Computed values

formula; symmetry; system; method; remark; result
Pd7Sn; #225; -; WC; -; density of electronic states g(E) within roughly 0.2 eV on either side of the Fermi level 1.236 states/eV per atom
Cu2SiTe3; #44; -; r²SCAN; -; density of electronic states g(E) within roughly 0.2 eV on either side of the Fermi level 0.121 states/eV per atom
Ag5Sn; #12; (100) surface plane, 9.5 Å film; mBEEF; doubtful; density of electronic states g(E) within roughly 0.2 eV on either side of the Fermi level 0.345 states/eV per atom
CoPtNi3Al3; #99; -; BEEF-vdW; -; density of electronic states g(E) within roughly 0.2 eV on either side of the Fermi level 0.568 states/eV per atom
Ru2FeAl; #225; -1.6% biaxial strain in the (110) plane; PBEsol+SOC; not the ground state; "density of electronic states g(E) within roughly 0.2 eV on either side of the Fermi level 0.699 states/eV per atom; highest spin moment of any atom 2.557 Bohr magnetons; max. abs. orbital moment on a single atom 0.074 Bohr magnetons"
Ni5In3; #65; -1.6% biaxial strain in the (010) plane; r²SCAN; -; "density of electronic states g(E) within roughly 0.2 eV on either side of the Fermi level 0.569 states/eV per atom; energy relative to the unstrained structure 4.593 meV atom⁻¹; average in-plane stress (tensile positive) -3.457 GPa"
CoPt3Ni2Si3; #44; -; HSE06; -; density of electronic states g(E) within roughly 0.2 eV on either side of the Fermi level 0.423 states/eV per atom
Mg3Sc4Ir; #123; -; PBEsol+SOC; -; density of electronic states g(E) within roughly 0.2 eV on either side of the Fermi level 0.950 states/eV per atom
MoVW2; F-43m; -; r²SCAN; -; "density of electronic states g(E) within roughly 0.2 eV on either side of the Fermi level 0.430 states/eV per atom; Fermi velocity averaged over the Fermi surface 7.340 10⁵ m/s; isotropically averaged Drude plasma energy 7.143 eV; mean ρ0 × λ over crystal directions 8.457 10⁻¹⁶ Ω m²"
Pt6Cu5Al; #65; (010) surface plane, 5.9 Å film; r²SCAN+SOC; -; density of electronic states g(E) within roughly 0.2 eV on either side of the Fermi level 0.669 states/eV per atom
Co3PtNi2; #12; -; HSE12s; -; "density of electronic states g(E) within roughly 0.2 eV on either side of the Fermi level 0.251 states/eV per atom; spin polarization around the Fermi energy -20.43 %"
LaYBi; #139; -; HSE06; -; density of electronic states g(E) within roughly 0.2 eV on either side of the Fermi level 0.820 states/eV per atom
BaInP; #62; (100) surface plane, 11.4 Å film; PBEsol; -; density of electronic states g(E) within roughly 0.2 eV on either side of the Fermi level 0.465 states/eV per atom
Nb2PtCu; #139; -; LDA; -; "density of electronic states g(E) within roughly 0.2 eV on either side of the Fermi level 0.681 states/eV per atom; Fermi velocity averaged over the Fermi surface 5.627 10⁵ m/s"
HfTiPd; P4/nmm; -; LDA; -; density of electronic states g(E) within roughly 0.2 eV on either side of the Fermi level 0.711 states/eV per atom
Ti2AlC MAX phase; #194; +4.5% biaxial strain in the (10-10) plane; r²SCAN+rVV10; -; density of electronic states g(E) within roughly 0.2 eV on either side of the Fermi level 0.344 states/eV per atom
Hf2NiSi2; #127; (100) surface plane, 9.2 Å film; HSE06; -; density of electronic states g(E) within roughly 0.2 eV on either side of the Fermi level 0.350 states/eV per atom
LaPdCuZn; #160; -3.6% biaxial strain in the (11-20) plane; optB88-vdW; -; "density of electronic states g(E) within roughly 0.2 eV on either side of the Fermi level 0.540 states/eV per atom; Fermi velocity averaged over the Fermi surface 5.224 10⁵ m/s; average in-plane stress (tensile positive) -4.846 GPa"
Y2PdZnAl4; #38; -; HSEsol; -; density of electronic states g(E) within roughly 0.2 eV on either side of the Fermi level 0.258 states/eV per atom
Ba5CaMg4; #123; (101) surface plane, 8.4 Å film; r²SCAN+SOC; doubtful; density of electronic states g(E) within roughly 0.2 eV on either side of the Fermi level 1.215 states/eV per atom
ZrTiTe4; P2/m; -1.2% biaxial strain in the (100) plane; r²SCAN+D3(BJ); doubtful; density of electronic states g(E) within roughly 0.2 eV on either side of the Fermi level 0.303 states/eV per atom
Sc2InS; #160; -; PBEsol; -; "density of electronic states g(E) within roughly 0.2 eV on either side of the Fermi level 0.547 states/eV per atom; Fermi velocity averaged over the Fermi surface 3.599 10⁵ m/s"
V11Mo; #71; (001) surface plane, 19.0 Å film; r²SCAN; -; density of electronic states g(E) within roughly 0.2 eV on either side of the Fermi level 1.510 states/eV per atom
LaAuN; #129; -; HSE06; -; "density of electronic states g(E) within roughly 0.2 eV on either side of the Fermi level 0.204 states/eV per atom; polycrystalline shear modulus in the Voigt-Reuss-Hill approximation 58.14 GPa; Hill Young's modulus EH 149.2 GPa; second-order elastic constant C11 193.7 GPa; second-order elastic constant C12 88.06 GPa; second-order elastic constant C13 68.22 GPa"
TiRh4In3; #139; -; PBEsol; -; density of electronic states g(E) within roughly 0.2 eV on either side of the Fermi level 0.440 states/eV per atom
Hf2MoIn; #123; at 2 GPa; HSE06; -; "density of electronic states g(E) within roughly 0.2 eV on either side of the Fermi level 0.378 states/eV per atom; Fermi velocity averaged over the Fermi surface 5.231 10⁵ m/s"
LaCuSb; #194; -; HSEsol+SOC; -; density of electronic states g(E) within roughly 0.2 eV on either side of the Fermi level 0.707 states/eV per atom
La2Ru2GeSi; #99; -; HSE06; -; "density of electronic states g(E) within roughly 0.2 eV on either side of the Fermi level 0.648 states/eV per atom; polycrystalline shear modulus in the Voigt-Reuss-Hill approximation 44.14 GPa; Hill Young's modulus EH 109.5 GPa; second-order elastic constant C11 191.6 GPa; second-order elastic constant C12 71.08 GPa; second-order elastic constant C13 34.72 GPa"
ScIrGa; #187; -; r²SCAN; -; "density of electronic states g(E) within roughly 0.2 eV on either side of the Fermi level 0.488 states/eV per atom; Fermi velocity averaged over the Fermi surface 5.165 10⁵ m/s; isotropically averaged Drude plasma energy 4.964 eV; intraband plasma frequency ωp (E ∥ ab) 5.812 eV; c-axis Drude plasma frequency 2.519 eV; mean ρ0 × λ over crystal directions 12.52 10⁻¹⁶ Ω m²"
LaLuS2; #166; -; PBEsol+SOC; -; "density of electronic states g(E) within roughly 0.2 eV on either side of the Fermi level 0.453 states/eV per atom; Fermi velocity averaged over the Fermi surface 6.117 10⁵ m/s"
La2AlTe; #123; -; HISS; -; "density of electronic states g(E) within roughly 0.2 eV on either side of the Fermi level 0.686 states/eV per atom; Fermi velocity averaged over the Fermi surface 3.473 10⁵ m/s; second-order elastic constant C11 60.63 GPa; second-order elastic constant C12 82.07 GPa; second-order elastic constant C13 12.44 GPa; second-order elastic constant C33 129.7 GPa"
Mg3PtCu2; #123; -; r²SCAN; -; "density of electronic states g(E) within roughly 0.2 eV on either side of the Fermi level 0.306 states/eV per atom; isotropically averaged Drude plasma energy 7.575 eV; intraband plasma frequency ωp (E ∥ ab) 7.836 eV; c-axis Drude plasma frequency 7.025 eV; mean ρ0 × λ over crystal directions 8.981 10⁻¹⁶ Ω m²; ρ0λ within the basal plane 8.162 10⁻¹⁶ Ω m²"